Calculations on InZn4Cu3Pd2 [R-3m] with r²SCAN yield a unit cell volume (hexagonal axes) of 419.4 Å³ and a number of atoms in the cell of 30. With PET-OMat-S (machine-learned potential), we obtain for Bi2Ca2Sr2S [I4/mmm] a unit cell volume (14 atoms) of 483.6 Å³. With r²SCAN, we obtain for GaNaO2 [Pbca] a unit cell volume (Z = 16) of 828.2 Å³. With r2SCAN+rVV10, we obtain for HfGa2ZnS6 [C2/c] a volume of the unit cell (Z = 4) of 816.8 Å³. With GGA-PBEsol, we obtain for TiZr2Mg [P4/mmm] a unit cell volume of 83.61 Å³ and a number of atoms in the cell of 4. With HSE, we obtain for FeCs2F5 [P4/mmm] a unit cell volume (Z = 1) of 180.1 Å³. Calculations on ZB InP with GGA-PBEsol yield a unit-cell volume (8 atoms) of 203.1 Å³. Calculations on CdSn2ZnTe4 [P-1] with PET-OMAD-S (machine-learned potential) yield a unit cell volume of 220.6 Å³, a number of formula units Z of 1 and a volume per atom of 27.58 Å³. With r²SCAN, we obtain for InAuZr4N2 [P-6m2] a unit-cell volume of 136.1 Å³ and a number of atoms in the cell of 8. With OFR2, we obtain for InGaCrAlO6 [R3] a unit cell volume (hexagonal axes) of 300.3 Å³ and a number of atoms in the cell of 30. With SevenNet-l3i5 (machine-learned potential), we obtain for Cs2IBr [Fm-3m] a conventional cell volume of 744.2 Å³ and a number of formula units Z of 4. With PET-OMat-S (machine-learned potential), we obtain for vacancy-ordered double perovskite HfCs2Br6 a volume of the unit cell (36 atoms) of 1418 Å³.